* CuGaOS (P2₁/c, #14), substitutional fluorine on the oxygen site, in the growth that favours it most: r2SCAN with HSE06 band edges defect formation energy at mid-gap 1.61 eV
* NaGaO2 (Pna21), O vacancy, site 4a at 0.04 0.59 0.36, in the growth that favours it most: r2SCAN with HSE06 band edges (remark: further charges may be stable) defect formation energy at mid-gap 0.54 eV
* chalcopyrite copper indium ditelluride, substitutional nitrogen on the tellurium site, in the growth that favours it most: r2SCAN+rVV10 with HSE06 band edges defect formation energy at mid-gap 2.60 eV
* ilmenite-type ZnGeO3 (R-3), Zn vacancy, in the growth that favours it most: r2SCAN with HSE06 band edges (remark: further charges may be stable) defect formation energy at mid-gap 2.54 eV
* Sr3AlAs3 (Cmce), Mg on Al's site, in the growth that favours it most: r2SCAN+rVV10 with HSE06 band edges (remark: further charges may be stable) defect formation energy at mid-gap 0.34 eV
* NdSF (P4/nmm, #129), substitutional magnesium on the neodymium site, in the growth that favours it most: r2SCAN with HSE06 band edges (remark: further charges may be stable) defect formation energy at mid-gap 1.66 eV
* α-V2O5 (Pmmn), interstitial Li, in the growth that favours it most: r2SCAN+rVV10 with HSE06 band edges (remark: further charges may be stable) defect formation energy at mid-gap -0.60 eV
* AuAlTe2 (Ibam), Mg on Al's site, in the growth that favours it most: r2SCAN+rVV10 with HSE06 band edges defect formation energy at mid-gap 0.61 eV
* lead bromoiodide (PbIBr) (Pnma, #62), substitutional lanthanum on the lead site, in the growth that favours it most: r2SCAN+rVV10 with HSE06 band edges (remark: further charges may be stable) defect formation energy at mid-gap 0.04 eV
* calcium metagermanate perovskite (Pnma, #62), substitutional lithium on the calcium site, in the growth that favours it most: r2SCAN with HSE06 band edges defect formation energy at mid-gap 1.17 eV
* GaTeCl (Pnnm, #58), substitutional magnesium on the gallium site, in the growth that favours it most: r2SCAN+rVV10 with HSE06 band edges (remark: further charges may be stable) defect formation energy at mid-gap 1.54 eV
* MgScGaO4 (Imma), Si on Ga's site, in the growth that favours it most: r2SCAN with HSE06 band edges defect formation energy at mid-gap -0.21 eV
* Hg₃Se₂Cl₂ (I2₁3, #199), substitutional chromium on the mercury site, in the growth that favours it most: r2SCAN+rVV10 with HSE06 band edges (remark: further charges may be stable) defect formation energy at mid-gap 0.00 eV
* Hf₃ZrS₈ (R3̄m, #166), substitutional chlorine on the sulfur site, site 6c at 0 0 0.25, in the growth that favours it most: r2SCAN+rVV10 with HSE06 band edges defect formation energy at mid-gap -0.38 eV
* Al2GeSe (I-42d), Ge on Se's site, in the growth that favours it most: r2SCAN with HSE06 band edges (remark: further charges may be stable) defect formation energy at mid-gap 1.09 eV
* Zn₂VN₃ (Cmc2₁, #36), nitrogen on the zinc site, in equilibrium with the phases into which the crystal would decompose: r2SCAN with HSE06 band edges defect formation energy at mid-gap 5.32 eV
* La₂Zn₂O₅ (Pnma, #62), vacant lanthanum site, in the growth that favours it most: r2SCAN with HSE06 band edges (remark: further charges may be stable) defect formation energy at mid-gap -1.17 eV
* HgZnS₂ (P4̄m2, #115), substitutional erbium on the mercury site, in the growth that favours it most: r2SCAN with HSE06 band edges defect formation energy at mid-gap 0.73 eV
* PbFCl-type neodymium oxide chloride, substitutional carbon on the oxygen site, in the growth that favours it most: r2SCAN with HSE06 band edges (remark: further charges may be stable) defect formation energy at mid-gap 3.30 eV
* BaCaZnP₂ (Cmc2₁, #36), vacant phosphorus site, site 4a at 0 0.45 0.51, in the growth that favours it most: r2SCAN+rVV10 with HSE06 band edges (remark: further charges may be stable) defect formation energy at mid-gap 1.05 eV
* orthorhombic SiS2 (Ibam), interstitial H, in the growth that favours it most: r2SCAN+rVV10 with HSE06 band edges defect formation energy at mid-gap 2.06 eV
* SbAsSe₃ (Pnma, #62), interstitial hydrogen, in the growth that favours it most: r2SCAN+rVV10 with HSE06 band edges defect formation energy at mid-gap 1.19 eV
* Mg₄Se₃S (Pmn2₁, #31), substitutional nitrogen on the sulfur site, in the growth that favours it most: r2SCAN+rVV10 with HSE06 band edges defect formation energy at mid-gap 1.20 eV
* Ag₂SnTe₂S (Cmc2₁, #36), substitutional fluorine on the tellurium site, in the growth that favours it most: r2SCAN+rVV10 with HSE06 band edges defect formation energy at mid-gap 1.10 eV